DFT results

## YHIBr in R3m
r²SCAN+rVV10 results
per-atom electron population of the occupied Y(4d) states: 1.9
per-atom electron population of the occupied H(1s) states: 1.2
occupied H 1s band centre relative to the VBM: -2.55 eV
per-atom electron population of the occupied I(5p) states: 5.2
occupied I 5p band centre relative to the VBM: -1.70 eV
per-atom electron population of the occupied Br(4p) states: 5.3

## DyCu2In in Fm-3m
r2SCAN meta-GGA results
per-atom electron population of the occupied Dy(5d) states: 2.6
Dy 5d-band center vs. EF (occupied states): -2.36 eV
per-atom electron population of the occupied Cu(3d) states: 9.7
Cu 3d-band center vs. EF (occupied states): -3.04 eV
per-atom electron population of the occupied In(5s) states: 1.2
In 5s-band center vs. EF (occupied states): -6.13 eV

## intermetallic CoInSn4 in C2/c, monoclinic
r2SCAN meta-GGA results
per-atom electron population of the occupied Sn(5s) states: 1.6
Sn 5s-band center vs. EF (occupied states): -6.91 eV
per-atom electron population of the occupied Sn(5p) states: 2.4
Sn 5p-band center vs. EF (occupied states): -3.41 eV

## RbCdFeCl5 in C2/c
r²SCAN+U+rVV10 results
per-atom electron population of the occupied Rb(4p) states: 6.0
occupied Rb 4p band centre relative to the VBM: -9.41 eV
per-atom electron population of the occupied Cd(4d) states: 10
occupied Cd 4d band centre relative to the VBM: -7.58 eV
per-atom electron population of the occupied Fe(3d) states: 6.2
occupied Fe 3d band centre relative to the VBM: -3.58 eV

## sodium chromium oxide (Na2CrO4) in Cmcm, orthorhombic
r2SCAN meta-GGA results
per-atom electron population of the occupied Cr(3d) states: 3.9
occupied Cr 3d band centre relative to the VBM: -3.49 eV
per-atom electron population of the occupied O(2p) states: 4.8
occupied O 2p band centre relative to the VBM: -1.84 eV

## intermetallic Ba5Sr in Cmmm, orthorhombic
r2SCAN meta-GGA results
per-atom electron population of the occupied Ba(5p) states: 6.0
Ba 5p-band center vs. EF (occupied states): -14.70 eV

## Am2O3 in P-3m1
r2SCAN meta-GGA results
per-atom electron population of the occupied Am(6d) states: 1.2
occupied Am 6d band centre relative to the VBM: -4.70 eV
per-atom electron population of the occupied Am(5f) states: 6.2
occupied Am 5f band centre relative to the VBM: -1.11 eV
per-atom electron population of the occupied O(2p) states: 4.7
occupied O 2p band centre relative to the VBM: -4.20 eV

## intermetallic Y2NiPt2 in Immm, orthorhombic
r2SCAN meta-GGA results
per-atom electron population of the occupied Y(4d) states: 2.0
Y 4d-band center vs. EF (occupied states): -2.89 eV
per-atom electron population of the occupied Ni(3d) states: 8.9
Ni 3d-band center vs. EF (occupied states): -1.44 eV
per-atom electron population of the occupied Pt(5d) states: 9.0
Pt 5d-band center vs. EF (occupied states): -3.88 eV